Simulation summary

Task: estimate the r2SCAN meta-GGA result for tetragonal Cr-Mn compound CrMn₃ (P4/mmm, tetragonal).
Answer: nearest-neighbour Cr–Mn distance 2.67 angstrom and Mn–Mn nearest-neighbor distance 2.67 angstrom

Task: estimate the r2SCAN with HSE06 band edges result for a Be(B) center in triclinic magnesium pyroborate (site 2i at 0.16 0.12 0.83) (remark: further charges may be stable).
Answer: ZPL of the conduction-band-to-defect transition (initial charge state 0) 4.94 eV, Franck–Condon shift for electron capture at charge 0 1.47 eV, average phonon energy for electron capture in charge state 0 84 meV, Huang–Rhys factor (lower bound) for electron capture in the 0 charge state 17.5, classical electron capture barrier ΔEb (initial charge 0) 2.04 eV and peak emission energy Eem for electron capture at charge 0 (if radiative) 3.47 eV

Q: What does HSE06 hybrid DFT give for a Br(Se) center in beta-germanium diselenide (P2₁/c, monoclinic) (site 4e at 0.23 0.12 0.9) (remark: further charges may be stable)?
A: The E(+1/−1) - E_VBM is 1.50 eV and the E_CBM - E(+1/−1) is 1.02 eV.

Q: What does HSE06 hybrid DFT give for triclinic Al₄GaPN₄ (P1, triclinic)?
A: The computed band gap is 3.15 eV.

Q: What does PBEsol+DMFT at 600 K with a fixed double counting give for Sc4Ni3Sn4 (R3) (double counting: fixed, kelvin: 600)?
A: The relative DMFT spectral weight of the magnetic ions at the poorer gap edge (taken as 0 for no gap or a gap set by a wide band) is 0.00 %.

Task: estimate the r2SCAN with HSE06 band edges result for a Te(Sb) center in half-Heusler PdScSb (in the growth that favours it most) (remark: further charges may be stable).
Answer: formation energy (charge +1, Fermi level at VBM) 0.37 eV and formation energy (charge 0, Fermi level at VBM) 0.81 eV

Q: What does r2SCAN with HSE06 band edges give for interstitial H in AgZnAsO4 (I-4) (in equilibrium with the phases into which the crystal would decompose) (remark: further charges may be stable)?
A: The formation energy (charge +1, Fermi level at VBM) is -0.69 eV and the formation energy (charge -1, Fermi level at VBM) is 4.75 eV.

Q: What does r2SCAN with HSE06 band edges give for interstitial H in Cu6SnWSe8 (F-43m) (in the growth that favours it most)?
A: The formation energy (charge +1, Fermi level at VBM) is 0.86 eV and the formation energy (charge -1, Fermi level at VBM) is 2.69 eV.

Q: What does r2SCAN+rVV10 give for ZrTi2Ge (Cmcm)?
A: The magnetic moment is 0.00 Bohr magnetons per atom.

Task: estimate the r2SCAN meta-GGA result for trigonal Ba-Au-Zn-Al compound Ba₃Au₄Zn₂Al₂ (P-3m1, trigonal).
Answer: magnitude of CQ(Al) 1.24 MHz and highest ν_NQR(Al) 0.372 MHz

Task: estimate the r2SCAN meta-GGA result for monoclinic Gd₂NF₃ (C2/m, monoclinic).
Answer: electron effective mass mn* (density of states) 7.1 m₀, electron effective density of states (Nc) at 300 K 4.7e+20 cm⁻³, gap to the next-higher conduction band in the same spin channel 0.00 eV, mh* 2.5 m₀, hole density-of-states effective mass 6.7 m₀ and valence band effective density of states Nv at 300 K 4.4e+20 cm⁻³

Task: estimate the r2SCAN+rVV10 result for pyrite-type CdSe₂.
Answer: magnetic moment 0.00 Bohr magnetons per atom